First-principles data

We ran r²SCAN+rVV10 on Ni22Ge7S4 (No. 38) and found that its unit cell volume is 846.1 Å³, its number of atoms in the cell is 66 and its volume per atom is 12.82 Å³.

We ran r²SCAN on Nb4C3N (No. 13) and found that its unit cell volume (16 atoms) is 178.9 Å³.